First-principles data

According to r2SCAN+rVV10, VZrAt6 (P-31m, #162) has a separation of the two highest valence bands in the VBM spin channel of 0.00 eV.
According to SevenNet-0 (machine-learned potential), Ni2Pt2Mn (C2/m, #12) (remark: not the ground state) has an arithmetic mean of the Voigt and Reuss shear moduli of 40.04 GPa, a Young's modulus (Voigt–Reuss–Hill average) of 110.1 GPa, a νH of 0.375, a polycrystalline longitudinal sound velocity of 3.760 km s⁻¹, a transverse sound velocity vt of the polycrystalline aggregate of 1.683 km s⁻¹ and a ΘD (elastic) of 239.1 K.
According to r2SCAN with HSE06 band edges, a Sc-on-Y antisite in ScY3O6 (R-3, #148) (remark: further charges may be stable) has an ε(+/0) − Ev of 0.68 eV, an Ec − ε(+/0) of 5.54 eV, an ε(0/-) − Ev of 5.85 eV and an Ec − ε(0/-) of 0.36 eV.
According to r2SCAN meta-GGA, CaMg(PO4)F (C2/c) has a Ca-site Vzz of 5.18 ×10²¹ V/m², an EFG asymmetry parameter η at the Ca site of 0.53, a Ca quadrupolar coupling constant CQ (absolute value) of 5.11 MHz, a highest ν_NQR(Ca) of 1.06 MHz, a Mg-site Vzz of -1.99 ×10²¹ V/m² and an EFG asymmetry parameter η at the Mg site of 0.33.